Simulation summary

IrNaCs<sub>2</sub>Cl<sub>6</sub> [Fm-3m], uniaxial [110] strain of +0.8% / DFT (PBEsol) (remark: without LO-TO splitting) / highest Γ-point phonon frequency 335 cm^-1
Sr2YTaO6 [P21/c], (010) surface, 8.8 Å film / DFT (PBEsol) / VBM depth below vacuum 5.63 eV
MgO [Fm-3m], F on O's site next to F on O's site / HSE06 hybrid DFT / (2+/0) level relative to the valence band maximum 5.99 eV / (2+/0) level's depth below the conduction band minimum 0.55 eV
SnZn<sub>2</sub>GeN<sub>4</sub> [I-4] / r2SCAN meta-GGA / number of 3d electrons per zinc atom in filled states 10 / mean energy of the filled zinc 3d states measured from the valence band edge -5.29 eV / number of 5s electrons per tin atom in filled states 1.0 / mean energy of the filled tin 5s states measured from the valence band edge -8.58 eV / number of 5p electrons per tin atom in filled states 1.2 / mean energy of the filled tin 5p states measured from the valence band edge -3.89 eV
TaNb6Zn [Pm-3] / DFT (PBEsol) / average volume per atom 17.3 Å3/atom
amorphous germanium-phosphorus-tellurium-selenium (20 at.% Ge, 10 at.% P, 18 at.% Te and 52 at.% Se) / r2SCAN with HSE06's shift (remark: a learned potential made the glass) / RI at 1550 nm 2.832
RuFe<sub>4</sub>Hf<sub>5</sub> [P4/mmm] / r2SCAN meta-GGA / V<sub>zz</sub> at the Ru nucleus 0.85 ×10²¹ V/m² / asymmetry parameter of the electric field gradient at Ru 0.00 / Ru quadrupolar coupling constant C<sub>Q</sub> (absolute value) 9.49 MHz / highest nuclear quadrupole resonance frequency of ruthenium 2.85 MHz
Cu<sub>2</sub>PdY<sub>2</sub> [C2/m] / r2SCAN meta-GGA / real part of the dielectric function at 633 nm -7.0 / optical dielectric constant (imaginary part, 633 nm) 13
Mg<sub>4</sub>La<sub>3</sub>Ba [Pmmm] / r2SCAN meta-GGA / Bader volume averaged over Ba sites 33.3 Å3 / Bader volume averaged over La sites 34.0 Å3 / Bader volume averaged over Mg sites 33.5 Å3
SnCrS<sub>2</sub> [C2/m] / r2SCAN meta-GGA / Cr 3d PDOS at E<sub>F</sub> (states/eV/Cr atom) 0.10 / Sn 5s PDOS at E<sub>F</sub> (states/eV/Sn atom) 0.11 / Sn 5p PDOS at E<sub>F</sub> (states/eV/Sn atom) 0.30 / S 3p PDOS at E<sub>F</sub> (states/eV/S atom) 0.097
Ba<sub>2</sub>OTe [P4/nmm], vacancy on the Ba sublattice (V<sub>Ba</sub>), at (0.75, 0.25, 0) on Wyckoff site 2a, growth optimized to form this defect / r2SCAN+rVV10 with HSE06 band edges (remark: further charges may be stable) / defect formation energy of the -2 charge state for E<sub>F</sub> at the valence band edge 3.98 eV
C<sub>7</sub>H<sub>14</sub>N<sub>2</sub>O<sub>4</sub> [P-1], substitutional Cl impurity at the O site (Cl<sub>O</sub>), 2i site, fractional coordinates 0.37, 0.53, 0.31, in equilibrium with the competing phases the host would decompose into / r2SCAN+rVV10 with HSE06 band edges / formation energy (E<sub>F</sub> = E<sub>g</sub>/2) 1.45 eV